Ba2PPt5 (I4mm) was studied in DFT (r2SCAN), where its NN Pt–P separation equals 2.33 Å and its NN Ba–Pt separation equals 3.00 Å.
MgS2Sn4Te3 (I4/mmm) was studied in PET-OMat-S (machine-learned potential), where its ΔEf equals -0.40 eV/atom.